Calculated properties

compound & space group & theory & remark & result \\
\hline
Na$_{5}$AuBr$_{4}$ & C2/m, No. 12 & SOGGA & - & unit cell volume 516.9 Å³; number of formula units Z 2 \\
SbAlPAs & P3m1, No. 156 & LDA & - & unit cell volume 104.7 Å³; number of formula units Z 1; volume per atom 26.18 Å³ \\
LaRhGeO & P4/nmm & MACE-MPA-0 (machine-learned potential) & - & unit cell volume (Z = 2) 146.4 Å³; volume per atom 18.29 Å³ \\
Sr$_{6}$Te$_{3}$S$_{2}$Se & C2, No. 5 & r2SCAN & - & unit cell volume (24 atoms) 796.9 Å³ \\
TaMoB$_{2}$ & Amm2, No. 38 & PET-OMAD-S (machine-learned potential) & - & unit cell volume 85.00 Å³; number of atoms in the cell 8 \\
PbSiCO & P3m1, No. 156 & PBEsol & - & unit cell volume (4 atoms) 68.75 Å³ \\
CdIn$_{2}$SiO$_{6}$ & R3, No. 146 & PBEsol & - & unit cell volume (hexagonal axes) 343.3 Å³; number of formula units Z 3 \\
CsGeClI$_{2}$ & Pmm2, No. 25 & PET-MAD-S 1.6 (machine-learned potential) & - & unit cell volume 409.9 Å³; number of atoms in the cell 10; volume per atom 40.99 Å³ \\
TiSi & P4/mmm & HSE06 & - & unit cell volume (Z = 1) 28.55 Å³ \\
Pb$_{4}$As$_{2}$O & I4mm, No. 107 & GAM & - & unit cell volume 408.3 Å³; number of atoms in the cell 14 \\
RbTiCl$_{3}$ & C2/c, No. 15 & r2SCAN+U+rVV10 & - & unit cell volume (Z = 4) 524.8 Å³ \\
Ta$_{3}$Cr & P4/mmm, No. 123 & rSCAN & doubtful: a missing or small moment may come from starting with too little spin, or none & unit cell volume 65.63 Å³; number of atoms in the cell 4 \\
BaPoO$_{3}$ & P2$_{1}$/m, No. 11 & r2SCAN+rVV10 & - & unit cell volume (10 atoms) 188.2 Å³ \\
PdNiGe2 & Pmn21 & PBEsol & - & unit cell volume 116.5 Å³; number of atoms in the cell 8 \\
Cu$_{3}$SbTe$_{4}$ & P$\bar{4}$3m, No. 215 & optPBE-vdW & - & unit cell volume 234.4 Å³; number of atoms in the cell 8 \\
Cs$_{4}$Te$_{2}$Se$_{3}$S & Pm, No. 6 & r2SCAN+rVV10 & - & unit cell volume 365.9 Å³; number of formula units Z 1 \\
Ba$_{2}$Al$_{3}$InO$_{8}$ & P3, No. 143 & PBEsol+D3(BJ) & - & unit cell volume 216.7 Å³; number of formula units Z 1; volume per atom 15.48 Å³ \\
AgAlI4 & I-4 & r2SCAN+rVV10 & - & unit cell volume (12 atoms) 460.9 Å³ \\
Hg$_{3}$Cd$_{3}$STe$_{5}$ & Pmmm, No. 47 & PBE & - & unit cell volume (Z = 1) 331.1 Å³; volume per atom 27.60 Å³ \\
CrPd$_{3}$Pt$_{4}$ & I4/mmm, No. 139 & r2SCAN & - & unit cell volume 238.4 Å³; number of formula units Z 2 \\
TaNbCN & P3m1, No. 156 & r2SCAN & - & unit cell volume 43.55 Å³; number of atoms in the cell 4 \\
HfNb$_{3}$Si$_{2}$C$_{6}$ & P3m1, No. 156 & WC & - & unit cell volume (Z = 1) 156.3 Å³; volume per atom 13.02 Å³ \\
HfZrTiS6 & P3m1 & PBE & - & unit cell volume (Z = 1) 165.6 Å³ \\
HfSeH2 & R3m & PBEsol & - & unit cell volume (hexagonal axes) 139.3 Å³; number of atoms in the cell 12 \\